First-principles data

[GGA-PBE] ordered Sn0.5Si0.5 in Pmma: unit cell volume = 220.4 Å³, number of atoms in the cell = 8, volume per atom = 27.54 Å³
[MACE-MPA-0 (machine-learned potential)] MnFe5Se6 in P-3m1: unit cell volume (Z = 1) = 196.3 Å³
[r²SCAN+rVV10] C12H12N4O7 in P21: unit cell volume = 643.3 Å³, number of formula units Z = 2
[MACE-MPA-0 (machine-learned potential)] Nb2Cr3Co in R-3m: unit cell volume (hexagonal axes, 18 atoms) = 246.1 Å³
[r²SCAN] PtGe2 in Pnnm: unit cell volume = 106.2 Å³, number of atoms in the cell = 6
[DFT-LDA] RbSrLaWO6 in F-43m: unit cell volume (40 atoms) = 604.8 Å³, volume per atom = 15.12 Å³
[r²SCAN+U] Mg2MoO4 in P4122: unit cell volume = 315.3 Å³, number of formula units Z = 4
[optB86b-vdW] Ga8AsP7Se32 in I222: unit cell volume = 2657 Å³, number of atoms in the cell = 96
[r²SCAN] Mg2CdIn2SiO8 in Cm: unit cell volume = 334.8 Å³, number of formula units Z = 2, volume per atom = 11.96 Å³
[OFR2] BaLaScHfO6 in R3: unit cell volume (hexagonal axes, 30 atoms) = 445.5 Å³
[r²SCAN] Mg2Zr2Rh3 in R-3m: unit cell volume (hexagonal axes) = 384.7 Å³, number of formula units Z = 3
[r²SCAN+rVV10] Hf2Nb5 in R-3m: unit cell volume (hexagonal axes) = 396.4 Å³, number of formula units Z = 3